Computed values

| compound | symmetry | case | functional | defect formation energy at mid-gap [eV] |
|---|---|---|---|---|
| AgCuHgSiS<sub>4</sub> | I-4 | sulfur-site fluorine (F<sub>S</sub>), in the growth that favours it most | r2SCAN with HSE06 band edges | 0.82 |
| ordered In<sub>0.875</sub>Al<sub>0.125</sub>P | F-43m | phosphorus-site carbon (C<sub>P</sub>), site 16e at 0.88 0.88 0.88, in the growth that favours it most | r2SCAN+rVV10 with HSE06 band edges | 2.18 |